First-principles data

We ran HSE06 + spin-orbit coupling on tetragonal copper gold aluminum telluride CuAuAl2Te4 [I-4] and found that its intrinsic a-axis thermopower at 900 K is -538 μV K⁻¹ and its c-axis Seebeck coefficient αc (undoped, T = 900 K) is -471 μV K⁻¹.

When the W 4f core level of hP12-WB2 [P63/mmc] (reference: tungsten, in space group 229) is calculated with DFT (r2SCAN), the binding energy relative to the Fermi level is 31.76 eV, the ΔBE is 0.36 eV, the initial-state shift is 0.48 eV and the final-state contribution to the core-level shift is -0.12 eV.

When the (001) surface plane of orthorhombic YPt2Cu7Au3 intermetallic [Imm2] is calculated with DFT (r2SCAN), the surface energy σ is 1.4 J/m².

We ran DFT (r2SCAN) on tetragonal Al4CON2 [I-42m] (for T = 300 K) and found that its lattice thermal conductivity along the a axis within a single 100 nm grain is 47 W/(m·K), its b-axis κph within one 100 nm crystallite is 47 W/(m·K) and its lattice contribution to the thermal conductivity along c within one grain of size 100 nm is 44 W/(m·K).

We ran r2SCAN+U shifted to the HSE06 gap on Mg6CoO8 [Fm-3m] and found that its direct absorption onset at α = 10 μm⁻¹ is 3.80 eV, its absorption coefficient at 589 nm from direct transitions is 0.00 per μm and its theoretical maximum power conversion efficiency of a 0.5 μm thick solar cell from direct absorption is 1.0 %.

We ran DFT (r2SCAN) on dhcp palladium [P63/mmc] and found that its ε″ (interband, 0.5 eV) is 93, its ε″ (interband, 0.75 eV) is 65, its ε″ (interband, 1 eV) is 45, its ε″ (interband, 1.25 eV) is 34, its ε″ (interband, 1.5 eV) is 26 and its ε″ (interband, 2 eV) is 20.

When YbUO4 [R-3m] is calculated with r2SCAN+U, the Fermi-level spin polarization is -100 %.

We ran DFT (r2SCAN) on suolunite (Ca2Si2O5(OH)2·H2O) (for T = 300 K) and found that its median group velocity of heat-carrying phonons is 3.3 km s⁻¹.

When pyrite-type CdSe2 is calculated with r2SCAN + spin-orbit coupling, the valence-band spin splitting is 0.00 meV, the valence-band spin-splitting strength αv is 0.00 eV Å, the conduction-band spin splitting is 0.00 meV and the spin-splitting strength α in the conduction band is 0.00 eV Å.

When orthorhombic lanthanum gold germanide La3AuGe2 [Pnma] is calculated with DFT (r2SCAN), the μ_0M_s is 0.12 T and the Fermi-level spin polarization is 37 %.

We ran r2SCAN+U on monoclinic lithium cerium bromide Li3CeBr6 [C2] and found that its first-neighbor distance r(Li–Br) is 2.70 angstrom and its first-neighbor distance r(Ce–Br) is 2.91 angstrom.

When tetragonal Ca3AgIn12 intermetallic [P4/mmm] is calculated with DFT (r2SCAN), the spectral extent of optical hyperbolicity is 0.00 eV and the average interband ε₂ between 800 and 2500 nm is 67.

We ran r2SCAN+SOC on orthorhombic Ta2Zn3Pt3 intermetallic [Pmm2] (superlattice with a 1 + 1 repeat) and found that its N(E) within ~0.4 eV of EF is 0.496 states/eV per atom.

When monoclinic potassium iron oxide K2FeO3 [C2/c] is calculated with r2SCAN+U, the me* is 3.70 m₀.

When C14H28Al4B2Br14N4 [P-1] is calculated with r2SCAN+rVV10, the average Bader charge of N is -1.32 e, the average Bader charge of H is -0.03 e, the average Bader charge of Al is 2.36 e, the average Bader charge of B is 1.94 e, the average Bader charge of C is 0.28 e and the average Bader charge of Br is -0.79 e.

We ran DFT (r2SCAN) on EuSb2O4Cl [P4/mmm] and found that its theoretical lowest direct bandgap is 0.13 eV and its theoretical E_gap with SO coupling is 0.16 eV.

We ran rev-vdW-DF2 on VPt2S6 [P-3m1] and found that its lowest Γ-point phonon frequency excluding acoustic modes (imaginary reported as negative) is 31.72 1/cm.

When monoclinic gold tin arsenide AuSnAs [C2] is calculated with HSE06 + spin-orbit coupling, the intrinsic carrier density at 300 K is 2.9e+17 per cm³, the intrinsic carrier density at 600 K is 5.1e+18 per cm³ and the intrinsic carrier density at 900 K is 2.2e+19 per cm³.

When monoclinic Ca6As3P [P21/c] is calculated with r2SCAN+rVV10 shifted to the HSE06 gap, the theoretical optical absorption onset relative to Eg is 0.20 eV, the direct absorption onset at α = 10 μm⁻¹ is 2.33 eV, the absorption coefficient at 589 nm from direct transitions is 2.5 per μm and the theoretical maximum power conversion efficiency of a 0.5 μm thick solar cell from direct absorption is 22.7 %.

We ran DFT (r2SCAN) on hexagonal Zr3NiPdAuZn3 [P-6] and found that its per-atom electron population of the occupied Zr(4d) states is 3.3, its zirconium 4d band centre (filled states only, Fermi level at zero) is -2.22 eV, its per-atom electron population of the occupied Ni(3d) states is 8.8, its nickel 3d band centre (filled states only, Fermi level at zero) is -2.45 eV, its per-atom electron population of the occupied Pd(4d) states is 9.2 and its palladium 4d band centre (filled states only, Fermi level at zero) is -3.90 eV.

We ran r2SCAN with HSE06 band edges on F on O's site in Al2Si2O7 [C2/m] (site 2c at 0 0 0.5, in the growth that favours it most) (remark: further charges may be stable; The perfect crystal gains by a distortion that a defect or a carrier set off in another calculation, so it is probably unstable at 0 K, and these numbers are for the undistorted form) and found that its formation energy E_f of the defect with charge +1 for a Fermi level at the top of the valence band is -3.41 eV and its formation energy E_f of the defect with charge -1 for a Fermi level at the top of the valence band is 7.12 eV.

When the AlGaN2(000-1)–ScRh interface is calculated with r2SCAN with HSE06 band edges (remark: this method failed its lab check), the n-SBH is 1.79 eV and the p-SBH is 2.39 eV.

When tetragonal CrPt2Cd intermetallic [P4/mmm] (constrained to the CrPt2Ag lattice) is calculated with SevenNet-l3i5 (machine-learned potential), the bulk modulus B is 253 GPa.

When cubic Ni2NbSn intermetallic [Fm-3m] is calculated with B3LYP, the ΔEf is -0.2 eV/atom.